## TaPd2Cu (P4/mmm)
MACE-MPA-0 (machine-learned potential) results
cell volume V: 60.68 Å³
number of formula units Z: 1